Compound	Space group	Functional	Unit-cell volume (hexagonal axes) [Å³]	Number of atoms in the cell	Volume per atom [Å³]
AuGaO2	R-3m	HSE06	144.5	12	12.04